HfTiFe2 [Fm-3m], 57Fe Mössbauer spectrum; r²SCAN; iron isomer shift referenced to α-Fe foil: -0.20 mm/s; Mössbauer quadrupole splitting of iron: 0.00 mm/s